| Formula | Symmetry | Theory | Density of electronic states g(E) within roughly 0.4 eV on either side of the Fermi level [states/eV per atom] |
|---|---|---|---|
| hexagonal Ba4PdCuZn2 | P-6m2, no. 187 | rev-vdW-DF2 | 0.817 |
| trigonal YPd3AuB | P-31m, no. 162 | DFT (PBEsol) | 0.373 |